| Compound | Symmetry | Method | Result |
|---|---|---|---|
| Be2PI | No. 122 | r²SCAN | volume of the unit cell (16 atoms) 317.1 Å³; volume per atom 19.82 Å³ |
| CdZn4S5 | No. 119 | PBE | volume of the unit cell 425.4 Å³; number of formula units Z 2 |